Calculated properties

Zn₄OS₃ (P4̄3m), p-type transport by r2SCAN+SOC -> Seebeck coefficient at 300 K (doping 1e+18 per cm³) 618 μV/K, Seebeck coefficient at 300 K (doping 1e+19 per cm³) 421 μV/K, Seebeck coefficient at 300 K (doping 1e+20 per cm³) 234 μV/K, Seebeck coefficient at 300 K (doping 1e+21 per cm³) 87 μV/K
BaZn(CO3)F2 (P63/m), electrons by r2SCAN+SOC -> Seebeck coefficient at 300 K (doping 1e+18 per cm³) -413 μV/K, Seebeck coefficient at 300 K (doping 1e+19 per cm³) -221 μV/K, Seebeck coefficient at 300 K (doping 1e+20 per cm³) -74 μV/K, Seebeck coefficient at 300 K (doping 1e+21 per cm³) -30 μV/K
intermetallic Hf₂ZrNi₄Bi₄ (I4̄2m), CB electrons by r2SCAN+SOC (remark: The undoped crystal's own electrons and holes change the coefficient by 10 μV/K or more up to 10¹⁸ per cm³ at 600 K and up to 10¹⁹ at 900 K, and the second set's often at heavier doping and lower temperature too. Those values hang on the gap, and on giving electrons and holes the same relaxation time. HSE06 gives these bands a gap of 0.63 eV) -> Seebeck coefficient at 300 K (doping 1e+18 per cm³) -536 μV/K, Seebeck coefficient at 300 K (doping 1e+19 per cm³) -342 μV/K, Seebeck coefficient at 300 K (doping 1e+20 per cm³) -173 μV/K, Seebeck coefficient at 300 K (doping 1e+21 per cm³) -59 μV/K
Sr2MoO5 (P1), holes by r2SCAN+SOC (remark: The holes are so heavy that they may hop rather than move in bands, which the calculation assumes) -> Seebeck coefficient at 300 K (doping 1e+18 per cm³) 785 μV/K, Seebeck coefficient at 300 K (doping 1e+19 per cm³) 587 μV/K, Seebeck coefficient at 300 K (doping 1e+20 per cm³) 388 μV/K, Seebeck coefficient at 300 K (doping 1e+21 per cm³) 184 μV/K
Rb₂PdI₂Br₄ (I4/mmm), p-type transport by r2SCAN+SOC (remark: The undoped crystal's own electrons and holes change the coefficient by 10 μV/K or more up to 10¹⁸ per cm³ at 300 K, up to 10¹⁹ at 600 K and up to 10²⁰ at 900 K, and the second set's often at heavier doping and lower temperature too. Those values, of which some even have their sign reversed, hang on the gap, and on giving electrons and holes the same relaxation time. r2SCAN usually makes a gap too narrow. HSE06 gives these bands a gap of 0.85 eV) -> Seebeck coefficient at 300 K (doping 1e+18 per cm³) 483 μV/K, Seebeck coefficient at 300 K (doping 1e+19 per cm³) 314 μV/K, Seebeck coefficient at 300 K (doping 1e+20 per cm³) 153 μV/K, Seebeck coefficient at 300 K (doping 1e+21 per cm³) 57 μV/K
CaGeO3 perovskite (Pnma), holes by HSE06+SOC -> Seebeck coefficient at 300 K (doping 1e+18 per cm³) 668 μV/K, Seebeck coefficient at 300 K (doping 1e+19 per cm³) 470 μV/K, Seebeck coefficient at 300 K (doping 1e+20 per cm³) 276 μV/K, Seebeck coefficient at 300 K (doping 1e+21 per cm³) 120 μV/K
BiSb3Te6 (R3m), holes by r2SCAN+SOC (remark: The undoped crystal's own electrons and holes change the coefficient by 10 μV/K or more up to 10¹⁹ per cm³ at 300 K, up to 10¹⁹ at 600 K and up to 10²⁰ at 900 K, and the second set's often at heavier doping and lower temperature too. Those values hang on the gap, and on giving electrons and holes the same relaxation time. r2SCAN usually makes a gap too narrow. HSE06 gives these bands a gap of 0.13 eV) -> Seebeck coefficient at 300 K (doping 1e+18 per cm³) 223 μV/K, Seebeck coefficient at 300 K (doping 1e+19 per cm³) 259 μV/K, Seebeck coefficient at 300 K (doping 1e+20 per cm³) 110 μV/K
lead zirconium oxide (PbZrO₃) (Imma), CB electrons by r2SCAN+SOC -> Seebeck coefficient at 300 K (doping 1e+18 per cm³) -369 μV/K, Seebeck coefficient at 300 K (doping 1e+19 per cm³) -182 μV/K, Seebeck coefficient at 300 K (doping 1e+20 per cm³) -55 μV/K
Ba₂Zn₂O₂TeSe (P3m1), p-type transport by HSE06+SOC -> Seebeck coefficient at 300 K (doping 1e+18 per cm³) 421 μV/K, Seebeck coefficient at 300 K (doping 1e+19 per cm³) 223 μV/K, Seebeck coefficient at 300 K (doping 1e+20 per cm³) 51 μV/K
copper mercury gallium sulfide (CuHg₂GaS₄) (I4̄), CB electrons by r2SCAN+SOC (remark: The undoped crystal's own electrons and holes change the coefficient by 10 μV/K or more up to 10¹⁸ per cm³ at 600 K and up to 10¹⁹ at 900 K, and the second set's often at heavier doping and lower temperature too. Those values hang on the gap, and on giving electrons and holes the same relaxation time. r2SCAN usually makes a gap too narrow. HSE06 gives these bands a gap of 0.97 eV) -> Seebeck coefficient at 300 K (doping 1e+18 per cm³) -139 μV/K, Seebeck coefficient at 300 K (doping 1e+19 per cm³) -54 μV/K
ordered Mg₀.₅Cd₀.₅Te (I4̄2d), CB electrons by HSE06+SOC -> Seebeck coefficient at 300 K (doping 1e+18 per cm³) -257 μV/K, Seebeck coefficient at 300 K (doping 1e+19 per cm³) -96 μV/K, Seebeck coefficient at 300 K (doping 1e+20 per cm³) -25 μV/K
lanthanum yttrium oxide (LaYO₃) (P2₁/m), p-type transport by HSE06+SOC -> Seebeck coefficient at 300 K (doping 1e+18 per cm³) 730 μV/K, Seebeck coefficient at 300 K (doping 1e+19 per cm³) 531 μV/K, Seebeck coefficient at 300 K (doping 1e+20 per cm³) 333 μV/K, Seebeck coefficient at 300 K (doping 1e+21 per cm³) 142 μV/K
Zn2MoO4(TeO3) (P21), electrons by HSE06+SOC -> Seebeck coefficient at 300 K (doping 1e+18 per cm³) -615 μV/K, Seebeck coefficient at 300 K (doping 1e+19 per cm³) -418 μV/K, Seebeck coefficient at 300 K (doping 1e+20 per cm³) -235 μV/K, Seebeck coefficient at 300 K (doping 1e+21 per cm³) -104 μV/K
lithium barium niobium nitride (Li₃Ba₂NbN₄) (C2/c), p-type transport by r2SCAN+SOC -> Seebeck coefficient at 300 K (doping 1e+18 per cm³) 733 μV/K, Seebeck coefficient at 300 K (doping 1e+19 per cm³) 534 μV/K, Seebeck coefficient at 300 K (doping 1e+20 per cm³) 338 μV/K, Seebeck coefficient at 300 K (doping 1e+21 per cm³) 158 μV/K
ordered W₀.₈₇₅Mo₀.₁₂₅Se₂ (P6̄m2), p-type transport by r2SCAN+SOC (remark: The undoped crystal's own electrons and holes change the coefficient by 10 μV/K or more up to 10¹⁸ per cm³ at 900 K, and the second set's often at heavier doping and lower temperature too. Those values hang on the gap, and on giving electrons and holes the same relaxation time. r2SCAN usually makes a gap too narrow. HSE06 gives these bands a gap of 1.40 eV) -> Seebeck coefficient at 300 K (doping 1e+18 per cm³) 475 μV/K, Seebeck coefficient at 300 K (doping 1e+19 per cm³) 281 μV/K, Seebeck coefficient at 300 K (doping 1e+20 per cm³) 129 μV/K, Seebeck coefficient at 300 K (doping 1e+21 per cm³) 41 μV/K
SrRh₂(P₂O₇)₂ (P1̄), p-type transport by HSE06+SOC -> Seebeck coefficient at 300 K (doping 1e+18 per cm³) 678 μV/K, Seebeck coefficient at 300 K (doping 1e+19 per cm³) 480 μV/K, Seebeck coefficient at 300 K (doping 1e+20 per cm³) 282 μV/K, Seebeck coefficient at 300 K (doping 1e+21 per cm³) 90 μV/K
lanthanum bismuth oxide (La₃BiO₃) (C2/m), p-type transport by r2SCAN+SOC (remark: The undoped crystal's own electrons and holes change the coefficient by 10 μV/K or more up to 10¹⁸ per cm³ at 600 K and up to 10¹⁹ at 900 K, and the second set's often at heavier doping and lower temperature too. Those values hang on the gap, and on giving electrons and holes the same relaxation time. r2SCAN usually makes a gap too narrow. HSE06 gives these bands a gap of 0.89 eV) -> Seebeck coefficient at 300 K (doping 1e+18 per cm³) 499 μV/K, Seebeck coefficient at 300 K (doping 1e+19 per cm³) 306 μV/K, Seebeck coefficient at 300 K (doping 1e+20 per cm³) 143 μV/K, Seebeck coefficient at 300 K (doping 1e+21 per cm³) 39 μV/K
strontium scandium indium sulfide (Sr₂ScInS₅) (Cmc2₁), CB electrons by HSE06+SOC -> Seebeck coefficient at 300 K (doping 1e+18 per cm³) -448 μV/K, Seebeck coefficient at 300 K (doping 1e+19 per cm³) -255 μV/K, Seebeck coefficient at 300 K (doping 1e+20 per cm³) -101 μV/K
Cs4CaMg3F12 (R-3m), electrons by HSE06+SOC -> Seebeck coefficient at 300 K (doping 1e+18 per cm³) -390 μV/K, Seebeck coefficient at 300 K (doping 1e+19 per cm³) -201 μV/K, Seebeck coefficient at 300 K (doping 1e+20 per cm³) -62 μV/K
Ba₂TiSe₃S (Immm), p-type transport by r2SCAN+SOC (remark: The undoped crystal's own electrons and holes change the coefficient by 10 μV/K or more up to 10²⁰ per cm³ at 300 K, up to 10²⁰ at 600 K and up to 10²¹ at 900 K, and the second set's often at heavier doping and lower temperature too. Those values, of which some even have their sign reversed, hang on the gap, and on giving electrons and holes the same relaxation time. r2SCAN usually makes a gap too narrow. HSE06 gives these bands a gap of 0.36 eV) -> Seebeck coefficient at 300 K (doping 1e+18 per cm³) -48 μV/K, Seebeck coefficient at 300 K (doping 1e+20 per cm³) 134 μV/K, Seebeck coefficient at 300 K (doping 1e+21 per cm³) 56 μV/K
PrSF (P4/nmm), p-type transport by HSE06 hybrid DFT -> Seebeck coefficient at 300 K (doping 1e+18 per cm³) 578 μV/K, Seebeck coefficient at 300 K (doping 1e+19 per cm³) 380 μV/K, Seebeck coefficient at 300 K (doping 1e+20 per cm³) 186 μV/K, Seebeck coefficient at 300 K (doping 1e+21 per cm³) 49 μV/K
H-type lanthanum disilicate (P1̄), p-type transport by r2SCAN+SOC (remark: The holes are so heavy that they may hop rather than move in bands, which the calculation assumes) -> Seebeck coefficient at 300 K (doping 1e+18 per cm³) 703 μV/K, Seebeck coefficient at 300 K (doping 1e+19 per cm³) 504 μV/K, Seebeck coefficient at 300 K (doping 1e+20 per cm³) 307 μV/K, Seebeck coefficient at 300 K (doping 1e+21 per cm³) 111 μV/K
ordered In₀.₇₅Ga₀.₂₅P (P4̄3m), CB electrons by r2SCAN+SOC -> Seebeck coefficient at 300 K (doping 1e+18 per cm³) -198 μV/K, Seebeck coefficient at 300 K (doping 1e+19 per cm³) -76 μV/K, Seebeck coefficient at 300 K (doping 1e+20 per cm³) -37 μV/K
silver hafnium vanadium oxide (AgHfVO₅) (C2/c), CB electrons by HSE06+SOC -> Seebeck coefficient at 300 K (doping 1e+18 per cm³) -573 μV/K, Seebeck coefficient at 300 K (doping 1e+19 per cm³) -378 μV/K, Seebeck coefficient at 300 K (doping 1e+20 per cm³) -202 μV/K, Seebeck coefficient at 300 K (doping 1e+21 per cm³) -81 μV/K
scandium indium selenide (ScInSe₂) (R3m), p-type transport by HSE06+SOC -> Seebeck coefficient at 300 K (doping 1e+18 per cm³) 324 μV/K, Seebeck coefficient at 300 K (doping 1e+19 per cm³) 144 μV/K, Seebeck coefficient at 300 K (doping 1e+20 per cm³) 39 μV/K
PtGeS (Pca2₁), p-type transport by HSE06+SOC -> Seebeck coefficient at 300 K (doping 1e+18 per cm³) 531 μV/K, Seebeck coefficient at 300 K (doping 1e+19 per cm³) 338 μV/K, Seebeck coefficient at 300 K (doping 1e+20 per cm³) 174 μV/K, Seebeck coefficient at 300 K (doping 1e+21 per cm³) 63 μV/K
Y3Au3Sb4 (I-43d), electrons by r2SCAN+SOC (remark: The undoped crystal's own electrons and holes change the coefficient by 10 μV/K or more up to 10¹⁸ per cm³ at 600 K and up to 10¹⁹ at 900 K, and the second set's often at heavier doping and lower temperature too. Those values hang on the gap, and on giving electrons and holes the same relaxation time. r2SCAN usually makes a gap too narrow. HSE06 gives these bands a gap of 0.86 eV) -> Seebeck coefficient at 300 K (doping 1e+18 per cm³) -423 μV/K, Seebeck coefficient at 300 K (doping 1e+19 per cm³) -235 μV/K, Seebeck coefficient at 300 K (doping 1e+20 per cm³) -117 μV/K, Seebeck coefficient at 300 K (doping 1e+21 per cm³) -30 μV/K
NaH₂AsO₄·H₂O (P2₁/m), p-type transport by HSE06+SOC (remark: The holes are so heavy that they may hop rather than move in bands, which the calculation assumes) -> Seebeck coefficient at 300 K (doping 1e+18 per cm³) 780 μV/K, Seebeck coefficient at 300 K (doping 1e+19 per cm³) 582 μV/K, Seebeck coefficient at 300 K (doping 1e+20 per cm³) 384 μV/K, Seebeck coefficient at 300 K (doping 1e+21 per cm³) 189 μV/K
CaMg2(SO4)3 (P63/m), electrons by HSE06+SOC -> Seebeck coefficient at 300 K (doping 1e+18 per cm³) -432 μV/K, Seebeck coefficient at 300 K (doping 1e+19 per cm³) -239 μV/K, Seebeck coefficient at 300 K (doping 1e+20 per cm³) -84 μV/K, Seebeck coefficient at 300 K (doping 1e+21 per cm³) -16 μV/K
scandium titanium oxide (Sc₄Ti₃O₁₂) (P1), p-type transport by HSE06+SOC -> Seebeck coefficient at 300 K (doping 1e+18 per cm³) 700 μV/K, Seebeck coefficient at 300 K (doping 1e+19 per cm³) 503 μV/K, Seebeck coefficient at 300 K (doping 1e+20 per cm³) 315 μV/K, Seebeck coefficient at 300 K (doping 1e+21 per cm³) 151 μV/K
magnesium zirconium nitride (MgZrN₂) (I4₁/amd), p-type transport by HSE06+SOC -> Seebeck coefficient at 300 K (doping 1e+18 per cm³) 509 μV/K, Seebeck coefficient at 300 K (doping 1e+19 per cm³) 315 μV/K, Seebeck coefficient at 300 K (doping 1e+20 per cm³) 149 μV/K, Seebeck coefficient at 300 K (doping 1e+21 per cm³) 49 μV/K
Cd(CH₄N₂S)₂(SCN)₂·2H₂O (P1̄), p-type transport by HSE06+SOC (remark: The holes are so heavy that they may hop rather than move in bands, which the calculation assumes) -> Seebeck coefficient at 300 K (doping 1e+18 per cm³) 696 μV/K, Seebeck coefficient at 300 K (doping 1e+19 per cm³) 498 μV/K, Seebeck coefficient at 300 K (doping 1e+20 per cm³) 300 μV/K, Seebeck coefficient at 300 K (doping 1e+21 per cm³) 103 μV/K